Formula	Symmetry	Case	Method	Remark	Result
Pb$_2$SrCs$_2$Se$_2$S$_2$	#12	-	PET-MAD-S 1.6+D3(BJ) (machine-learned potential)	-	lowest ω$_{opt}$(Γ) (< 0 if imaginary) 25.95 cm-1
Sr2PtZn	R3m	-	DFT-HSE06	-	lowest ω$_{opt}$(Γ) (< 0 if imaginary) 72.86 cm-1
MgYCo4	F-43m	-	BEEF-vdW	-	lowest ω$_{opt}$(Γ) (< 0 if imaginary) 137.6 cm-1
CuV$_2$S$_4$	#44	P = 10 GPa	DFT-r2SCAN	-	lowest ω$_{opt}$(Γ) (< 0 if imaginary) -53.58 cm-1
Ag2CdGeS4	I-4	+2.25% biaxial strain in the (001) plane, other dimensions held	DFT-HSE06	-	lowest ω$_{opt}$(Γ) (< 0 if imaginary) 36.45 cm-1
Al$_2$ScN$_3$	#119	-	DFT-PBEsol	-	lowest ω$_{opt}$(Γ) (< 0 if imaginary) 207.9 cm-1; average high-frequency dielectric constant 5.560; lattice thermal conductivity at 300 K, averaged over x, y and z 89.00 W/m·K; lattice thermal conductivity perpendicular to the c axis at 300 K 110.5 W/m·K; average lattice thermal conductivity of the isotopically pure crystal at 300 K 89.07 W/m·K; long-wavelength refractive index n$_∞$ averaged over polarisation directions 2.358
Al$_5$P$_2$As$_2$Sb	#160	-	PET-OMAD-S (machine-learned potential)	-	lowest ω$_{opt}$(Γ) (< 0 if imaginary) 43.08 cm-1
VTiZrSi$_6$	#8	-	PET-OMAD-S (machine-learned potential)	doubtful: it relaxed to a cell whose proportions differ from the given one's by over 8%	lowest ω$_{opt}$(Γ) (< 0 if imaginary) 89.99 cm-1